DFT results

* BaSeS2 [P-421m], S 2p3/2 XPS peak: HSE06 binding energy from the valence band top 160.53 eV
* alpha-SrCN2, N-site vacancy, 4c site (0.42, 0.25, 0.32), most favorable growth conditions for this defect: r2SCAN with HSE06 band edges formation energy with Fermi level in mid gap 0.28 eV